Simulation summary

At the HSE06 level, LiVF6 (space group Fm-3m) shows a unit cell volume of 441.6 Å³ and a number of formula units Z of 4.